Simulation summary

P63/mmc NbSe2(0001) contact to P4/nmm BaHCl(001) by r2SCAN+rVV10 with HSE06 band edges (remark: this method failed a lab check: a barrier's change between two metals on one substrate) → electron barrier height 3.77 eV, hole barrier height 0.661 eV
Si0.8P0.2O2.1/4H-SiC by r2SCAN with hybrid band edges (remark: a learned potential made the glass; this method failed a lab check: barrier for electrons) → ΔEc (barrier for electrons) 3.61 eV
Pmmn RuB2(100) contact to Pm-3m CsBr(110) by r2SCAN+rVV10 with HSE06 band edges (remark: this method failed a lab check: a barrier's change between two metals on one substrate) → electron barrier height 2.62 eV, hole barrier height 2.94 eV
amorphous La0.5Ta0.5O1.22N0.52 on 4H-SiC by r2SCAN with hybrid band edges (remark: a learned potential made the glass; this method failed a lab check: barrier for electrons) → ΔEc (barrier for electrons) 0.088 eV
Al0.8Ca0.2O0.85N0.37/4H-SiC by r2SCAN with hybrid band edges (remark: a learned potential made the glass; this method failed a lab check: barrier for electrons) → ΔEc (barrier for electrons) 0.616 eV
P-6m2 NbN(10-10) contact to Fm-3m KH(100) by r2SCAN+rVV10 with HSE06 band edges (remark: this method failed a lab check: a barrier's change between two metals on one substrate) → electron barrier height 3.86 eV, hole barrier height 0.648 eV
I4/mcm Cr5B3(001) contact to Pnma BaI2(100) by r2SCAN+rVV10 with HSE06 band edges (remark: this method failed a lab check: a barrier's change between two metals on one substrate) → electron barrier height 1.20 eV, hole barrier height 2.70 eV
Hf2Au on InGaP2(110) by r2SCAN with HSE06 band edges (remark: this method failed its lab check) → electron barrier height 0.82 eV, hole barrier height 0.92 eV
Co(10-10)/1L-GeS by r2SCAN+rVV10 with HSE06 band edges (remark: the sheet didn't stay whole; this method failed a lab check: a barrier's change between two contacts, against spectra) → electron barrier height 0.795 eV, hole barrier height 1.60 eV
MgGa2 on Ge(001) by r2SCAN with HSE06 band edges (remark: this method failed its lab check) → electron barrier height 0.45 eV, hole barrier height 0.20 eV
Pbcn Mo2C(010) contact to P21 Te2O5(001) by r2SCAN+rVV10 with HSE06 band edges (remark: this method failed a lab check: a barrier's change between two metals on one substrate) → electron barrier height 0.72 eV, hole barrier height 2.62 eV
IrSn on AlN(000-1) by r2SCAN with HSE06 band edges (remark: this method failed its lab check) → electron barrier height 2.82 eV, hole barrier height 2.79 eV
Os(0001) bonded to tetragonal zirconia-structured HfO2(001) by r2SCAN+rVV10 with HSE06 band edges → electron barrier height 2.55 eV
TiGa3 on 6H-SiC(0001) by r2SCAN with HSE06 band edges (remark: this method failed its lab check) → electron barrier height 1.00 eV, hole barrier height 1.91 eV
AlNbO4/GaN by r2SCAN with hybrid band edges (remark: a learned potential made the glass; this method failed a lab check: barrier for electrons) → ΔEc (barrier for electrons) 1.295 eV
P4/mmm TaRu(101) contact to Pnnm PtO2(100) by r2SCAN+rVV10 with HSE06 band edges (remark: this method failed a lab check: a barrier's change between two metals on one substrate) → electron barrier height 0.886 eV, hole barrier height 1.23 eV
Pm-3m YPt3(110) contact to Pnma Bi2S3(100) by r2SCAN+rVV10 with HSE06 band edges (remark: this method failed a lab check: a barrier's change between two metals on one substrate) → electron barrier height 0.150 eV, hole barrier height 1.48 eV
Zn(0001)/1L-α-In2Se3 (tetrahedral In down) by r2SCAN+rVV10 with HSE06 band edges (remark: this method failed a lab check: a barrier's change between two contacts, against spectra) → electron barrier height 0.247 eV, hole barrier height 1.29 eV
Fm-3m NiSi2(110) contact to P4/nmm LaSF(001) by r2SCAN+rVV10 with HSE06 band edges (remark: this method failed a lab check: a barrier's change between two metals on one substrate) → electron barrier height 0.01 eV, hole barrier height 2.35 eV
Fm-3m HfB12(110) on F-43m CdSe(110) by r2SCAN+rVV10 with HSE06 band edges (remark: this method failed a lab check: a barrier's change between two metals on one substrate) → electron barrier height 0.02 eV, hole barrier height 1.37 eV
Fm-3m La(111) contact to I41/amd ThSiO4(100) by r2SCAN+rVV10 with HSE06 band edges (remark: this method failed a lab check: a barrier's change between two metals on one substrate) → electron barrier height 1.38 eV, hole barrier height 5.42 eV
Pm-3m HfRu(100) contact to Fm-3m PrN(100) by r2SCAN+rVV10 with HSE06 band edges (remark: this method failed a lab check: a barrier's change between two metals on one substrate; 4f levels left out) → electron barrier height -0.44 eV, hole barrier height 0.86 eV
P63/mmc Ti(10-11) contact to P-1 Te3SeO8(001) by r2SCAN+rVV10 with HSE06 band edges (remark: this method failed a lab check: a barrier's change between two metals on one substrate) → electron barrier height 0.845 eV, hole barrier height 3.07 eV
Fm-3m TiC(100) contact to R-3m CaCN2(11-20), coincidence cell 2 by r2SCAN+rVV10 with HSE06 band edges (remark: this method failed a lab check: a barrier's change between two metals on one substrate) → electron barrier height 2.65 eV, hole barrier height 2.20 eV
HfN on GaAs(001) by r2SCAN with HSE06 band edges (remark: this method failed a lab check: a barrier's change between two contacts on one III–V crystal; this method failed a lab check: a barrier's change between two nitrides or other such compounds on Si or Ge) → electron barrier height 0.946 eV, hole barrier height 0.280 eV
Fm-3m Au(111) on R-3 Y6WO12(10-11) by r2SCAN+rVV10 with HSE06 band edges (remark: this method failed a lab check: a barrier's change between two metals on one substrate) → electron barrier height 1.46 eV, hole barrier height 2.96 eV
CoSn2 on H-terminated diamond(111) by r2SCAN with HSE06 band edges (remark: this method failed its lab check) → electron barrier height 4.80 eV, hole barrier height 0.49 eV
P63/mmc AuSn(0001) contact to C2/c YNbO4(010) by r2SCAN+rVV10 with HSE06 band edges (remark: this method failed a lab check: a barrier's change between two metals on one substrate) → electron barrier height 0.836 eV, hole barrier height 4.35 eV
YNi3 on AlAs(001) by r2SCAN with HSE06 band edges (remark: this method failed its lab check) → electron barrier height 0.44 eV, hole barrier height 1.55 eV
Ag(001) bonded to brookite-structured TiO2(110) by r2SCAN+rVV10 with HSE06 band edges → electron barrier height 0.389 eV; vs measured: Ag on TiO2: Schottky barrier for electrons 0.9 eV (film, approximate, after annealing in air at 250 C, I-V)
Fm-3m Ag(100) contact to C2/c NdB3O6(10-1) by r2SCAN+rVV10 with HSE06 band edges (remark: this method failed a lab check: a barrier's change between two metals on one substrate; 4f levels left out) → electron barrier height 3.42 eV, hole barrier height 4.02 eV
P42/mnm MoO2(100) contact to Pnma SrCO3(100) by r2SCAN+rVV10 with HSE06 band edges (remark: this method failed a lab check: a barrier's change between two metals on one substrate) → electron barrier height 2.83 eV, hole barrier height 3.57 eV